DFT results

Compound  Space group  Theory  Remark  Result
HfW4NbC6  P3m1  DFT (r2SCAN)  -  unit cell volume 130.4 Å³; number of formula units Z 1
Ag1 Cd2 In1 S2 Se2  Fmm2  DFT (r2SCAN)  -  unit cell volume (Z = 4) 852.9 Å³; volume per atom 26.65 Å³
I4 Pb1 Tl2  C2/m  hybrid DFT (HSE06)  -  unit cell volume 630.8 Å³; number of atoms in the cell 14; volume per atom 45.06 Å³
potassium triborate  P2₁/c  revPBE  -  unit cell volume (Z = 12) 1432 Å³; volume per atom 13.26 Å³
Pb1 Sn1 Te2  P4/mmm  DFT-PBEsol  -  cell volume 128.5 Å³; number of atoms in the cell 4
Ge2 N2 O1  Cmc2₁  MACE-MPA-0+D3(BJ) (machine-learned potential)  -  volume of the conventional unit cell 275.5 Å³; number of atoms in the cell 20
Ni1 Ta4 V1  Amm2  DFT (r2SCAN)  -  cell volume 192.5 Å³; number of atoms in the cell 12; volume per atom 16.04 Å³
lutetium(III) telluride  Fddd  DFT (r2SCAN)  -  cell volume (Z = 16) 2664 Å³; volume per atom 33.30 Å³
cubic lanthanum oxide  -  HSE06+D3  -  conventional cell volume 1423 Å³; number of formula units Z 16
HfSnSe  P4/nmm  r2SCAN+rVV10  -  unit cell volume 128.7 Å³; number of atoms in the cell 6
B6AsP5  P3m1  DFT (r2SCAN)  -  conventional cell volume 144.0 Å³; number of atoms in the cell 12; volume per atom 12.00 Å³
rubidium lead iodide  Pnma  r2SCAN+rVV10  -  conventional cell volume 846.8 Å³; number of formula units Z 4
Co3 Mn4 O14  C2  r2SCAN+U+rVV10  -  conventional cell volume 892.9 Å³; number of formula units Z 4; volume per atom 10.63 Å³
As2 P1 Pd4 Sb1 Sr2  P4mm  PET-MAD-S 1.6 (machine-learned potential)  -  conventional cell volume 202.8 Å³; number of formula units Z 1
Eu3Zn6As4P2  C2/m  MACE-MPA-0 (machine-learned potential)  -  conventional cell volume 640.5 Å³; number of atoms in the cell 30
Mo2 S1 Se2 Te3 W1  Cm  rev-vdW-DF2  -  volume of the unit cell 430.2 Å³; number of formula units Z 2
In4 N3 Sb1  Pm  PET-OMat-S (machine-learned potential)  -  conventional cell volume (Z = 1) 160.0 Å³
Al1 Re1 Si1  P4/mmm  DFT-PBE  -  unit cell volume 82.44 Å³; number of atoms in the cell 6; volume per atom 13.74 Å³
Ge2 Pb2 Si1 Sn1  Cm  DFT (r2SCAN)  -  volume of the unit cell 358.2 Å³; number of formula units Z 2
BaAs2  C2/c  PET-MAD-S 1.6 (machine-learned potential)  doubtful: it relaxed to a cell whose proportions differ from the given one's by over 8%  cell volume (12 atoms) 347.6 Å³
h-TiAl₂  -  rev-vdW-DF2  -  unit-cell volume (Z = 4) 190.7 Å³
vanadium disilicide  I4/mmm  DFT (r2SCAN)  -  volume of the unit cell (Z = 2) 75.30 Å³
Ge5Si3  Cm  Tersoff (force field)  -  unit cell volume 345.6 Å³; number of formula units Z 2
Ca1 Cu1 Ge2 O6  C2/c  r2SCAN+U  -  unit cell volume (40 atoms) 478.0 Å³